First-principles data

Calculations on Hf$_{2}$Ta$_{3}$Pt [R$\bar{3}$m] with DFT (r2SCAN) yield a cell volume (hexagonal axes, 18 atoms) of 343.8 Å³.

Calculations on Ta$_{3}$SnB [Cmcm] with DFT (r2SCAN) yield a cell volume of 323.8 Å³ and a number of formula units Z of 4.

With DFT (r2SCAN), we obtain for Zr$_{3}$RhAl$_{3}$ [Cmcm] a cell volume of 519.7 Å³ and a number of formula units Z of 4.

Calculations on HfOSe [P213] with DFT (PBE) yield a cell volume of 199.2 Å³ and a number of formula units Z of 4.

With r2SCAN+rVV10, we obtain for CaZr(BO$_{3}$)$_{2}$ [R$\bar{3}$c] a cell volume (hexagonal axes) of 680.4 Å³ and a number of atoms in the cell of 60.

Calculations on YVO$_{4}$ [P4/nbm] with DFT-LDA yield a cell volume of 132.6 Å³ and a number of formula units Z of 2.

With DFT (r2SCAN), we obtain for BaNdEuNbO$_{6}$ [P$\bar{1}$] a cell volume (20 atoms) of 305.0 Å³.

Calculations on SeS$_{2}$ [C2] with PET-MAD-S 1.6+D3(BJ) (machine-learned potential) (remark: doubtful: it relaxed to a cell whose proportions differ from the given one's by over 8%) yield a cell volume (12 atoms) of 314.1 Å³ and a volume per atom of 26.17 Å³.